Simulation summary

- RhPt4Al5 [P4/mmm]: DFT (PBEsol) conventional cell volume 141.0 Å³, number of atoms in the cell 10
- In5Y6Li [Cmmm]: r2SCAN meta-GGA cell volume V 631.2 Å³, number of formula units Z 2
- tetragonal KO2 [I4/mmm]: RPBE unit cell volume (Z = 2) 119.0 Å³
- TaAlBa2O6 [P4/mmm]: DFT (PBE) unit cell volume (Z = 1) 132.6 Å³, volume per atom 13.26 Å³
- MgLaCuP2 [P3m1]: r2SCAN+SOC cell volume V 103.1 Å³, number of formula units Z 1
- B4N3P [R-3m]: PET-MAD-S 1.6+D3(BJ) (machine-learned potential) volume of the unit cell (hexagonal axes) 549.0 Å³, number of atoms in the cell 48, volume per atom 11.44 Å³
- Sc2ZnO4 spinel: r2SCAN meta-GGA unit cell volume 664.7 Å³, number of atoms in the cell 56, volume per atom 11.87 Å³
- Au2ScCdSi2 [P-6m2]: HSE06 hybrid DFT volume of the conventional unit cell (6 atoms) 108.3 Å³
- Cu2O [C2/m]: r2SCAN+U unit cell volume 910.8 Å³, number of formula units Z 24, volume per atom 12.65 Å³
- Pa2InNa3Te6 [C2/m]: r2SCAN+rVV10 unit cell volume 790.6 Å³, number of atoms in the cell 24
- rock-salt CdTe [Fm-3m]: RPBE cell volume V (Z = 4) 236.3 Å³, volume per atom 29.54 Å³
- Pd6Ca8Sr [R-3]: r2SCAN meta-GGA volume of the conventional unit cell (hexagonal axes) 1194 Å³, number of atoms in the cell 45, volume per atom 26.54 Å³
- PdPt2Fe [P4/mmm]: r2SCAN+rVV10 (remark: not the ground state) unit-cell volume (4 atoms) 57.37 Å³
- AlIr2O6 [Pnnm]: r2SCAN meta-GGA unit cell volume (Z = 2) 182.0 Å³
- K2Al2Se3S [P1]: r2SCAN meta-GGA cell volume (8 atoms) 234.4 Å³
- IrPbNaH6 [F-43m]: HSE06 hybrid DFT unit-cell volume (Z = 4) 411.3 Å³
- Ga4AuNi [P4/mmm]: r2SCAN meta-GGA cell volume V (6 atoms) 100.2 Å³, volume per atom 16.70 Å³
- PtK2S2 [Immm]: DFT-LDA volume of the unit cell (Z = 2) 223.2 Å³
- CoNa3O2 [P4_2/mnm]: DFT (PBEsol) unit cell volume 399.1 Å³, number of atoms in the cell 24, volume per atom 16.63 Å³
- Al2GaSrSi [P-3m1]: DFT (PBE) conventional cell volume (10 atoms) 235.4 Å³, volume per atom 23.54 Å³
- VTiO4 [Pmc2_1]: MACE-MPA-0 (machine-learned potential) cell volume 140.4 Å³, number of atoms in the cell 12, volume per atom 11.70 Å³
- Sc4Se3Te3 [C2]: MS2 cell volume V (20 atoms) 539.6 Å³
- SrGaN [P4/nmm]: r2SCAN meta-GGA unit-cell volume 112.1 Å³, number of formula units Z 2, volume per atom 18.68 Å³
- HfSeTe [C2/m]: r2SCAN+rVV10 unit cell volume 339.5 Å³, number of atoms in the cell 12, volume per atom 28.29 Å³
- epsilon1-Cu3Ge: PET-MAD-S 1.6 (machine-learned potential) cell volume V (Z = 2) 98.39 Å³
- Ca2HgZnSe4 [I-42m]: r2SCAN meta-GGA unit cell volume (16 atoms) 485.9 Å³, volume per atom 30.37 Å³
- LuRbSe2 [R-3m]: r2SCAN+rVV10 cell volume V (hexagonal axes) 348.7 Å³, number of atoms in the cell 12
- ZrThAs2 [R-3m]: r2SCAN meta-GGA conventional cell volume (hexagonal axes, Z = 3) 282.7 Å³
- TaBiO4 [Pnc2]: r2SCANh cell volume 163.4 Å³, number of atoms in the cell 12
- Mo3W2Ta4 [P-3m1]: DFT (PBEsol) unit cell volume (Z = 1) 146.7 Å³
- TiZrO4 [P2/c]: SevenNet-l3i5 (machine-learned potential) unit cell volume 132.2 Å³, number of atoms in the cell 12
- CuRh2O4 [Fd-3m]: MACE-MPA-0 (machine-learned potential) volume of the conventional unit cell (Z = 8) 639.5 Å³